First-principles data

SrBi6V4O20 in P-1 | r2SCAN shifted to the HSE06 gap | n(589 nm) at 35° from the b axis: 2.24 | refractive index n for 589 nm light polarised at 53° to the c axis: 2.30 | n (λ = 589 nm, E at 33° to a): 2.32
SrScSi4N7 in P6_3mc | r2SCAN shifted to the HSE06 gap | RI at 589 nm (polarization ⊥ c): 2.19 | refractive index at 589 nm for light polarized along c: 2.20